Simulation summary

ScNi4B4 (P42/nmc, #137); DFT (r2SCAN); reflection dip wavelength λ_dip 720 nm; reflectance R(λ_dip) 51 %
Y2PdCu (P21/m, #11); DFT (r2SCAN); reflection dip wavelength λ_dip 400 nm; reflectance R(λ_dip) 37 %
CaNi2CuGa4 (R-3m, #166); DFT (r2SCAN); reflection dip wavelength λ_dip 490 nm; reflectance R(λ_dip) 42 %
ScMg4Zn5 (P4/mmm); DFT (r2SCAN); reflection dip wavelength λ_dip 420 nm; reflectance R(λ_dip) 69 %
Li3AuHg2In3 (P-62m, #189); DFT (r2SCAN); reflection dip wavelength λ_dip 620 nm; reflectance R(λ_dip) 62 %
TiTaSe4 (C2/m); r2SCAN+rVV10; reflection dip wavelength λ_dip 460 nm; reflectance R(λ_dip) 22 %
ScPTe (Pmm2); r2SCAN+rVV10; reflection dip wavelength λ_dip 420 nm; reflectance R(λ_dip) 39 %
rock-salt americium nitride; DFT (r2SCAN); reflection dip wavelength λ_dip 600 nm; reflectance R(λ_dip) 19 %
Y4ScAl2 (R-3m, #166); DFT (r2SCAN); reflection dip wavelength λ_dip 400 nm; reflectance R(λ_dip) 40 %
SrCaAg2Zn2 (P-3m1, #164); DFT (r2SCAN); reflection dip wavelength λ_dip 620 nm; reflectance R(λ_dip) 67 %
Y3Rh2PdSn3 (P-62m, #189); DFT (r2SCAN); reflection dip wavelength λ_dip 460 nm; reflectance R(λ_dip) 43 %
Ba2Sr2Pd (P4/mmm, #123); DFT (r2SCAN); reflection dip wavelength λ_dip 460 nm; reflectance R(λ_dip) 30 %
AuZn2 (Pnma); DFT (r2SCAN); reflection dip wavelength λ_dip 540 nm; reflectance R(λ_dip) 58 %
SrCa5Ga6 (Cmmm, #65); DFT (r2SCAN); reflection dip wavelength λ_dip 480 nm; reflectance R(λ_dip) 46 %
Y7Rh2Te2 (Imm2, #44); DFT (r2SCAN); reflection dip wavelength λ_dip 530 nm; reflectance R(λ_dip) 36 %
Ti2NbAuC (P4/mmm, #123); DFT (r2SCAN); reflection dip wavelength λ_dip 410 nm; reflectance R(λ_dip) 43 %
CuZn2Ga (P4/mmm, #123); DFT (r2SCAN); reflection dip wavelength λ_dip 540 nm; reflectance R(λ_dip) 71 %
MnCo2GaN (P4/mmm, #123); DFT (r2SCAN); reflection dip wavelength λ_dip 500 nm; reflectance R(λ_dip) 36 %
SrPdCuAs2 (P4/nmm, #129); DFT (r2SCAN); reflection dip wavelength λ_dip 510 nm; reflectance R(λ_dip) 21 %
Ho4CoCd (F-43m, #216); DFT (r2SCAN); reflection dip wavelength λ_dip 610 nm; reflectance R(λ_dip) 51 %
Sr2Cu3Al6 (P-62m); DFT (r2SCAN); reflection dip wavelength λ_dip 430 nm; reflectance R(λ_dip) 53 %
Sr3Ga3Si2 (Cmcm, #63); DFT (r2SCAN); reflection dip wavelength λ_dip 740 nm; reflectance R(λ_dip) 43 %
YMg2Rh2 (P4/mbm, #127); DFT (r2SCAN); reflection dip wavelength λ_dip 730 nm; reflectance R(λ_dip) 48 %
MnRh2Pt (P4/mmm, #123); DFT (r2SCAN); reflection dip wavelength λ_dip 480 nm; reflectance R(λ_dip) 63 %